* HfCr3Zn2N2 in Cm: DFT (PBEsol) unit cell volume 380.3 Å³, number of formula units Z 4, volume per atom 11.88 Å³
* AsRh2SbSr in I4mm, No. 107: r2SCAN meta-GGA unit cell volume (Z = 2) 216.3 Å³, volume per atom 21.63 Å³
* Ag2ScZn in P4mm, No. 99: r²SCAN+SOC unit cell volume (4 atoms) 70.93 Å³
* C14H4S12 in P-1, No. 2: HSE06+D3 unit cell volume 484.3 Å³, number of formula units Z 1